DFT results

FrGdSe4 [No. 125], 155Gd nuclear gamma resonance (NGR) spectrum by r2SCAN+rVV10 → isomer shift δ at the Gd site referred to a source embedded in SmPd3 0.58 mm/s, e²qQ for Gd 1.50 mm/s, Vzz(Gd) 3.41 ×10²¹ V/m², asymmetry parameter of the electric field gradient at Gd 0.00
B4FeGd [No. 55], 155Gd nuclear gamma resonance (NGR) spectrum by r2SCAN → isomer shift δ at the Gd site referred to a source embedded in SmPd3 0.48 mm/s, e²qQ for Gd -1.64 mm/s, Vzz(Gd) -3.73 ×10²¹ V/m², asymmetry parameter of the electric field gradient at Gd 0.05